DFT results

Within r2SCAN+rVV10, C12H34B12N4 (P-1) is found to have a me* of 15.00 m_0.
Within r2SCAN+U, A-site-ordered perovskite Fe4Cu3PrO12 is found to have a me* of 15.00 m_0.
Within r2SCAN, NpTl2O4 (I4/mmm) is found to have a me* of 2.10 m_0.
Within r2SCAN, Ti2ON2 (P1) is found to have a me* of 0.97 m_0.
Within PBEsol+D3(BJ), C5N4 (R3c) (under 3 GPa) is found to have a me* of 1.60 m_0.
Mn3(PO4)2 (P21/c) was studied in r2SCAN+U, where its me* equals 0.52 m_0.
Within r2SCAN, ScCuSrSeS2 (Cmcm) is found to have a me* of 0.90 m_0.
K2AtBr5 (P-1) was studied in r2SCAN+rVV10, where its me* equals 0.89 m_0.